First-principles data

formula	symmetry	system	method	remark	result
orthorhombic LiSbO3	Pnma, No. 62	-	DFT (r2SCAN)	-	formation energy -1.81 eV per atom
Ca2Sn5Sb	P4/mmm	compare: mixture	DFT (LDA)	-	volume in LDA 25.00 Å³ per atom; formation energy in LDA -0.474 eV per atom
SrMo2P2	I4/mmm	-	DFT (r2SCAN)	-	net magnetic moment 0.00 μB per atom
tetragonal Sr2CuO2Br2	I4/mmm, No. 139	-	r2SCAN+rVV10	-	density 5.26 g/cm³; cohesive energy 4.62 eV/atom
orthorhombic TiSe3	Pmmn, No. 59	-	DFT (r2SCAN)	-	formation energy -0.95 eV per atom
cubic Al3GaP4	P-43m, No. 215	-	DFT (PBEsol)	-	density 2.796 g/cm³; mean distance to the nearest neighbour 2.365 Å; lattice constant a 5.464 Å; mean distance from Ga to its 4 nearest neighbours 2.364 Å; mean distance from Al to its 4 nearest neighbours 2.366 Å
Ge2SiO6	Pmc21	-	r2SCAN+rVV10	-	net magnetic moment 0.00 μB per atom
rhombohedral U2BiSb	R-3m, No. 166	-	r2SCAN+rVV10	the magnetic order is undecided	net magnetic moment 0.00 μB per atom